r²SCAN gives Ni₁₂InSn₃ [P4/mmm] a calculated band gap with spin-orbit coupling of 0.00 eV.

r²SCAN gives Ba₃AgTl₂ [Cmmm] a calculated band gap with spin-orbit coupling of 0.00 eV.

r²SCAN predicts that YAu [Pnma] has a calculated band gap with spin-orbit coupling of 0.00 eV.

r²SCAN gives Ti₅WMn₆ [Cmmm] a calculated band gap with spin-orbit coupling of 0.00 eV.

r2SCAN+U+rVV10 gives Fr2VI6 [R-3m] a calculated band gap with spin-orbit coupling of 0.00 eV.

r²SCAN gives HfZrTa2Si2 [I4mm] a calculated band gap with spin-orbit coupling of 0.00 eV.

HSE gives θ-TaN [P-6m2] a calculated band gap with spin-orbit coupling of 0.00 eV. Measurements on TaN (ε, hexagonal, P-62m) find a band gap of 0 eV (a metal, no gap).

r²SCAN gives K₂AcNb₂O₇ [I4/mmm] a calculated band gap with spin-orbit coupling of 0.00 eV.

r²SCAN gives Ta₁₀Ga₆C [P-31m] a calculated band gap with spin-orbit coupling of 0.00 eV.

r²SCAN predicts that Pd₂Pt₃Zn [Fddd] has a calculated band gap with spin-orbit coupling of 0.00 eV.

r²SCAN gives Th2PbC [R-3m] a calculated band gap with spin-orbit coupling of 0.00 eV.

r2SCAN+rVV10 gives AgBi [P6₃/mmc] a calculated band gap with spin-orbit coupling of 0.00 eV. As measured, AgBi (phase not stated) has a band gap of 0 eV (a metal, no gap).

r²SCAN gives RhPtCu2 [C2/m] a calculated band gap with spin-orbit coupling of 0.00 eV.

r²SCAN gives Ta6WMo [I4/mmm] a calculated band gap with spin-orbit coupling of 0.00 eV.

HSE gives a chemically disordered alloy of BaₓSr₁₋ₓMoO₄ (x = 0.65) [I4₁/a] a calculated band gap with spin-orbit coupling of 5.45 eV and a calculated gap bowing of 0.07 eV.

r²SCAN gives LaMgSn₆ [P4/mmm] a calculated band gap with spin-orbit coupling of 0.00 eV.

HSE predicts that Sb₂Te [Cmcm] has a calculated band gap with spin-orbit coupling of 0.00 eV.

r2SCAN+rVV10 predicts that BaAlBi₂ [Cmcm] has a calculated band gap with spin-orbit coupling of 0.00 eV.

r²SCAN gives Ca2CuAu3 [Fmmm] a calculated band gap with spin-orbit coupling of 0.00 eV.

HSE predicts that SrTaO₃ [Pnma] has a calculated band gap with spin-orbit coupling of 0.00 eV.

HSE predicts that Sc4Bi3As [Cmmm] has a calculated band gap with spin-orbit coupling of 0.00 eV.

HSEsol gives Mg₇Cd₈Zn₁₆SnTe₃₂ [Cm] a calculated band gap with spin-orbit coupling of 1.91 eV, a density of 5.34 g/cm³ and an energy above competing phases of 34 meV/atom.

HSE gives a random alloy of ZnTe0.622S0.378 [F-43m] a calculated band gap with spin-orbit coupling of 1.96 eV, a calculated gap bowing of 2.45 eV and a bowing with spin-orbit coupling of 2.55 eV.

r2SCAN+rVV10 predicts that RbTlBr2Cl [I4/mcm] has a calculated band gap with spin-orbit coupling of 0.00 eV.